First-principles data

crystal	space group	theory	remark	result
H6VO3F3	R3m	HLE17	other calculations of this phase find no net moment	total magnetic moment 2.00 μB per formula unit
Tl2TcCl6	Fm-3m	DFT-r2SCAN	-	magnetic moment 0.00 μB/formula unit
Eu2Ta2O7Cl2	C2/m	DFT-r2SCAN	-	magnetic moment 12.00 μB per formula unit
NiPtO3	R-3	DFT-r2SCAN	-	total spin moment per formula unit 0.00 μB
Ti2Cd	I4/mmm	DFT-PBE	-	magnetic moment 0.00 μB/formula unit
Co4Ag3	I4/mmm	DFT-PBEsol	another spin order may be lower	total spin moment per formula unit 6.52 μB
cupric oxide	I4_1/acd	r2SCAN+U	-	net magnetic moment 0.00 μB per formula unit
cubic Heusler Mn3Ga	-	DFT-PBE	not the ground state	total spin moment per formula unit 3.27 μB
Cu-MOF-74 (C8H2Cu2O6)	-	r2SCAN+rVV10	-	total spin moment 0.00 μB/formula unit
MnFeHfN3	R3m	DFT-r2SCAN	-	M_tot per f.u. 0.00 Bohr magnetons
MgAlVO4	Imma	r2SCAN+U	-	total spin moment 0.00 μB/formula unit
CsGaTe2	I-4m2	DFT-r2SCAN	-	total magnetic moment 0.00 μB/formula unit
K2MnVF8	P2/c	PBE+U	another spin order may be lower	M_tot per f.u. 6.0 Bohr magnetons
Th(PO4)F	P2_1/c	DFT-r2SCAN	-	magnetic moment per formula unit 0.00 μB
Ta2AuAl3	P63/mmc	DFT-r2SCAN	-	total magnetic moment 0.00 μB/formula unit
Hg5Ir3Te6	Cmcm	DFT-r2SCAN	-	net magnetic moment 0.00 μB per formula unit